{"formula": "interface between amorphous B0.7Sr0.3O1.35 and 4H-SiC", "xc": "dielectric-dependent PBE0", "remark": "a learned potential made the glass", "calculated E_g (insulator) [eV]": 7.928}
{"formula": "amorphous Al0.8Mg0.2O1.4 on GaN", "xc": "dielectric-dependent PBE0", "remark": "a learned potential made the glass", "calculated E_g (insulator) [eV]": 6.982}
{"formula": "interface between amorphous P0.5Sc0.5O1.71N0.19 and 4H-SiC", "xc": "dielectric-dependent PBE0", "remark": "a learned potential made the glass", "calculated E_g (insulator) [eV]": 7.208}